Simulation summary

Cl1 Hg1 Tl1 in No. 129; r2SCAN meta-GGA; a-axis length 4.459 angstrom; unit-cell parameter c 9.111 angstrom; mass per unit volume 8.076 g/cc; average nearest-neighbor distance ⟨d_NN⟩ 3.036 angstrom; closest atom–atom distance 2.978 angstrom
Cd3 In1 O6 Sc1 in No. 160, substitutional Na on the Cd site (site 2 of 3), 1 in 12; r2SCAN+rVV10; substitutional energy 1.00 eV